Calculations on a film, in (100) orientation, of MnAu₃ (~8 Å thick) with r2SCAN yield a spin polarization around the Fermi energy of -29.04 % and a largest atomic spin magnetic moment of 4.519 μ_B.